compound; symmetry; theory; result
MgFe5O9; P-1, #2; DFT-HSE06; net magnetic moment 0.00 μB/formula unit
Bi2(OH)3F3; P-6, #174; DFT-r2SCAN; net magnetic moment 0.00 μB per formula unit